Calculated properties

Compound & Symmetry & Case & Functional & Result \\
\hline
Co$_{3}$Ni$_{3}$Pd (100) & I4mm, #107 & 3.8 Å thick film & WC & electronic density of states near the Fermi level (within about 0.2 eV) 1.375 states/eV per atom; degree of spin polarisation around E$_{F}$ -76.70 %; maximum atom-resolved spin moment 2.000 μ_B \\
PbAs & P63/mmc & - & r2SCAN+rVV10 & electronic density of states near the Fermi level (within about 0.2 eV) 0.403 states/eV per atom; average Fermi velocity 7.028 10⁵ m/s; relative energy E$_{rel}$ (reference: C2/m structure) 46.54 meV/atom \\
Hf$_{3}$S$_{2}$SeTe$_{3}$ & R3, #146 & -3% (0001) biaxial strain & r2SCAN+D3(BJ) & electronic density of states near the Fermi level (within about 0.2 eV) 0.224 states/eV per atom; energy difference ΔE with respect to the unstrained lattice 18.11 meV/atom; mean in-plane normal stress in the tension-positive convention -3.760 GPa \\
ReRu$_{2}$ & P6$_{3}$/mmc, #194 & - & DFT-LDA & electronic density of states near the Fermi level (within about 0.2 eV) 0.727 states/eV per atom \\